Computed values

Sr2PN3 (space group Cmce, No. 64), at 300 kelvin; r²SCAN; frequency below which heat is carried (50%) 58 cm-1; frequency below which heat is carried (90%) 226 cm-1